r²SCAN with HSE06 band edges run on TiO2(B), chlorine atom occupying an oxygen lattice site (Cl_O), most favourable growth environment for this defect, position 4i, (x, y, z) = (0.13, 0, 0.5) (remark: further charges may be stable) finished: formation energy with Fermi level at valence band top (charge +1) = -2.68 eV, formation energy with Fermi level at valence band top (charge 0) = 1.25 eV
r²SCAN with HSE06 band edges run on Ba5Si2N6 (space group P2_12_12_1, no. 19), hydrogen interstitial (H_i), reservoirs: phases into which the host would decompose (remark: further charges may be stable) finished: formation energy with Fermi level at valence band top (charge +1) = -0.76 eV, formation energy with Fermi level at valence band top (charge -1) = 2.40 eV
r²SCAN+rVV10 with HSE06 band edges run on SrLaAsSe (space group R3m), Pr on La's site, in the growth that favours it most finished: formation energy with Fermi level at valence band top (charge 0) = 0.10 eV
r²SCAN with HSE06 band edges run on Rb2Cd(SeO3)2 (space group R-3m, no. 166), lithium atom occupying a cadmium lattice site (Li_Cd), in the growth environment that most promotes this defect (remark: further charges may be stable) finished: formation energy with Fermi level at valence band top (charge +1) = 2.45 eV, formation energy with Fermi level at valence band top (charge 0) = 1.56 eV, formation energy with Fermi level at valence band top (charge -1) = 2.72 eV
r²SCAN with HSE06 band edges run on LaCuOSe (space group P4/nmm, no. 129), hydrogen interstitial (H_i), in the growth environment that most promotes this defect (remark: further charges may be stable) finished: formation energy with Fermi level at valence band top (charge +1) = 0.90 eV, formation energy with Fermi level at valence band top (charge -1) = 3.30 eV
r²SCAN with HSE06 band edges run on double perovskite Ca2ScSbO6, iron atom occupying a scandium lattice site (Fe_Sc), in the growth environment that most promotes this defect (remark: further charges may be stable) finished: formation energy with Fermi level at valence band top (charge +2) = -2.39 eV, formation energy with Fermi level at valence band top (charge -1) = 3.98 eV, formation energy with Fermi level at valence band top (charge -2) = 9.56 eV, formation energy with Fermi level at valence band top (charge -3) = 14.46 eV
r²SCAN+rVV10 with HSE06 band edges run on BiInS3 (space group P21/m), interstitial H, in the growth that favours it most finished: formation energy with Fermi level at valence band top (charge +1) = -0.14 eV, formation energy with Fermi level at valence band top (charge -1) = 3.25 eV
r²SCAN with HSE06 band edges run on monoclinic ZrO2, aluminum atom occupying a zirconium lattice site (Al_Zr), in the growth environment that most promotes this defect (remark: further charges may be stable) finished: formation energy with Fermi level at valence band top (charge +2) = 1.35 eV, formation energy with Fermi level at valence band top (charge +1) = 2.12 eV, formation energy with Fermi level at valence band top (charge 0) = 2.71 eV, formation energy with Fermi level at valence band top (charge -1) = 3.83 eV
r²SCAN+rVV10 with HSE06 band edges run on Au(SeO3)Cl (space group P-1, no. 2), oxygen interstitial (O_i), reservoirs: phases into which the host would decompose (remark: further charges may be stable) finished: formation energy with Fermi level at valence band top (charge +1) = 1.47 eV, formation energy with Fermi level at valence band top (charge 0) = 2.01 eV
r²SCAN with HSE06 band edges run on SiC (space group P3m1, no. 156), lithium interstitial (Li_i), in the growth environment that most promotes this defect finished: formation energy with Fermi level at valence band top (charge +1) = -0.08 eV, formation energy with Fermi level at valence band top (charge 0) = 2.50 eV
r²SCAN+rVV10 with HSE06 band edges run on SnGeTe2 (space group Pnma, no. 62), missing tellurium atom (v_Te), 4c site at fractional coordinates (0.39, 0.25, 0.66), growth optimized for forming this defect (remark: further charges may be stable) finished: formation energy with Fermi level at valence band top (charge +2) = 1.39 eV, formation energy with Fermi level at valence band top (charge +1) = 1.87 eV, formation energy with Fermi level at valence band top (charge 0) = 1.66 eV
r²SCAN with HSE06 band edges run on KSnO(PO4) (space group Pna21), Cl on O's site, site 4a at 0.24 0.54 0.68, in the growth that favours it most finished: formation energy with Fermi level at valence band top (charge +1) = -1.73 eV, formation energy with Fermi level at valence band top (charge -1) = 6.48 eV
r²SCAN with HSE06 band edges run on Be2Si2AsP3 (space group C2), Li on Be's site, in the growth that favours it most finished: formation energy with Fermi level at valence band top (charge 0) = 1.94 eV, formation energy with Fermi level at valence band top (charge -1) = 2.00 eV
r²SCAN with HSE06 band edges run on Na6MgS4 (space group P6_3mc, no. 186), nitrogen atom occupying a sulfur lattice site (N_S), Wyckoff position 2b at (1/3, 2/3, 0.06), growth conditions that minimize the defect formation energy finished: formation energy with Fermi level at valence band top (charge +2) = 0.73 eV, formation energy with Fermi level at valence band top (charge +1) = 2.03 eV, formation energy with Fermi level at valence band top (charge 0) = 3.07 eV, formation energy with Fermi level at valence band top (charge -1) = 5.36 eV
r²SCAN with HSE06 band edges run on SrAs2O6 (space group P-31m, no. 162), arsenic interstitial (As_i), in the growth environment that most promotes this defect finished: formation energy with Fermi level at valence band top (charge +5) = -7.40 eV, formation energy with Fermi level at valence band top (charge +4) = -5.44 eV, formation energy with Fermi level at valence band top (charge +3) = -4.19 eV, formation energy with Fermi level at valence band top (charge +2) = -1.10 eV, formation energy with Fermi level at valence band top (charge +1) = 1.21 eV, formation energy with Fermi level at valence band top (charge 0) = 5.19 eV
r²SCAN+rVV10 with HSE06 band edges run on Rb2Se2 (space group P-62m), Se vacancy, site 2e at 0 0 0.3, in the growth that favours it most finished: formation energy with Fermi level at valence band top (charge 0) = 0.30 eV
r²SCAN with HSE06 band edges run on BaSrZn2O2Se2 (space group P3m1, no. 156), aluminum atom occupying a zinc lattice site (Al_Zn), Wyckoff position 1c at (2/3, 1/3, 0.77), chemical potential limit giving the lowest defect formation energy finished: formation energy with Fermi level at valence band top (charge +1) = 0.45 eV, formation energy with Fermi level at valence band top (charge 0) = 3.56 eV, formation energy with Fermi level at valence band top (charge -1) = 7.26 eV
r²SCAN+rVV10 with HSE06 band edges run on YBiSe3 (space group P2_1/m, no. 11), antisite bismuth on the selenium sublattice (Bi_Se), Wyckoff 2e, fractional coordinates (0.75, 0.25, -0.02), defect formation energy minimized over allowed chemical potentials (remark: further charges may be stable) finished: formation energy with Fermi level at valence band top (charge +3) = -0.69 eV, formation energy with Fermi level at valence band top (charge +2) = 0.03 eV, formation energy with Fermi level at valence band top (charge +1) = 0.39 eV, formation energy with Fermi level at valence band top (charge 0) = 0.79 eV, formation energy with Fermi level at valence band top (charge -1) = 1.56 eV
r²SCAN+rVV10 with HSE06 band edges run on AuPS4 (space group P-1, no. 2), gold interstitial (Au_i), in the growth environment that most promotes this defect (remark: further charges may be stable) finished: formation energy with Fermi level at valence band top (charge +1) = -0.33 eV
r²SCAN with HSE06 band edges run on La3AgSiSe7 (space group P6_3, no. 173), manganese atom occupying a lanthanum lattice site (Mn_La), in the growth environment that most promotes this defect (remark: further charges may be stable) finished: formation energy with Fermi level at valence band top (charge -1) = 2.10 eV, formation energy with Fermi level at valence band top (charge -2) = 4.62 eV
r²SCAN+rVV10 with HSE06 band edges run on SnS2 (space group R-3m, no. 166), gallium atom occupying a tin lattice site (Ga_Sn), 6c site at fractional coordinates (0, 0, 0.44), growth optimized for forming this defect finished: formation energy with Fermi level at valence band top (charge +1) = 1.12 eV, formation energy with Fermi level at valence band top (charge 0) = 1.54 eV, formation energy with Fermi level at valence band top (charge -1) = 2.24 eV
r²SCAN with HSE06 band edges run on monoclinic AgSbS2 (space group C2/c, no. 15), antisite antimony on the sulfur sublattice (Sb_S), Wyckoff position 8f (0.11, 0.31, 0.41), at the chemical potential limit most favorable to the defect finished: formation energy with Fermi level at valence band top (charge -1) = 2.15 eV
r²SCAN with HSE06 band edges run on Suzuki-type Na6CdCl8, oxygen atom occupying a chlorine lattice site (O_Cl), Wyckoff 24e, fractional coordinates (0.24, 0, 0), defect formation energy minimized over allowed chemical potentials finished: formation energy with Fermi level at valence band top (charge +2) = 0.46 eV, formation energy with Fermi level at valence band top (charge +1) = 0.54 eV, formation energy with Fermi level at valence band top (charge 0) = 2.22 eV, formation energy with Fermi level at valence band top (charge -1) = 4.84 eV
r²SCAN with HSE06 band edges run on La2MoO6 (space group I41/acd), interstitial Mo, in the growth that favours it most finished: formation energy with Fermi level at valence band top (charge +6) = -10.63 eV, formation energy with Fermi level at valence band top (charge +5) = -8.79 eV, formation energy with Fermi level at valence band top (charge +4) = -6.95 eV, formation energy with Fermi level at valence band top (charge +3) = -4.78 eV, formation energy with Fermi level at valence band top (charge +1) = 0.14 eV, formation energy with Fermi level at valence band top (charge 0) = 3.11 eV
r²SCAN+rVV10 with HSE06 band edges run on BaAs2 (space group Pc, no. 7), missing barium atom (v_Ba), Wyckoff site 2a, (x, y, z) = (0.55, 0.42, 0.2), atomic chemical potentials minimizing the defect formation energy (remark: further charges may be stable) finished: formation energy with Fermi level at valence band top (charge -2) = 1.98 eV
r²SCAN with HSE06 band edges run on corundum-type In2S3, chlorine atom occupying a sulfur lattice site (Cl_S), in the growth environment that most promotes this defect (remark: further charges may be stable) finished: formation energy with Fermi level at valence band top (charge +1) = -1.37 eV, formation energy with Fermi level at valence band top (charge 0) = 0.02 eV
r²SCAN with HSE06 band edges run on stannite-type Cu2ZnSnSe4, fluorine atom occupying a selenium lattice site (F_Se), in the growth environment that most promotes this defect (remark: further charges may be stable) finished: formation energy with Fermi level at valence band top (charge +1) = 1.02 eV, formation energy with Fermi level at valence band top (charge 0) = 1.58 eV, formation energy with Fermi level at valence band top (charge -1) = 2.09 eV
r²SCAN+rVV10 with HSE06 band edges run on Cu2MgGeTe4 (space group I-42m), Al on Mg's site, in the growth that favours it most finished: formation energy with Fermi level at valence band top (charge +1) = -0.11 eV, formation energy with Fermi level at valence band top (charge 0) = 0.74 eV
r²SCAN with HSE06 band edges run on Y2O2Te (space group I4/mmm, no. 139), tellurium interstitial (Te_i), in the growth environment that most promotes this defect (remark: further charges may be stable) finished: formation energy with Fermi level at valence band top (charge 0) = 1.91 eV
r²SCAN with HSE06 band edges run on Ba4La3F17 (space group P1), interstitial F, in the growth that favours it most finished: formation energy with Fermi level at valence band top (charge 0) = 0.86 eV, formation energy with Fermi level at valence band top (charge -1) = 1.93 eV
r²SCAN with HSE06 band edges run on CaTiSiO5 (space group C2/c, no. 15), phosphorus atom occupying a silicon lattice site (P_Si), in the growth environment that most promotes this defect (remark: further charges may be stable) finished: formation energy with Fermi level at valence band top (charge +1) = -3.84 eV, formation energy with Fermi level at valence band top (charge 0) = 0.06 eV
r²SCAN with HSE06 band edges run on Cu2MgO4 (space group I4_1/a, no. 88), carbon atom occupying an oxygen lattice site (C_O), reservoirs: phases into which the host would decompose (remark: further charges may be stable) finished: formation energy with Fermi level at valence band top (charge +3) = 4.23 eV, formation energy with Fermi level at valence band top (charge +2) = 5.41 eV, formation energy with Fermi level at valence band top (charge +1) = 6.53 eV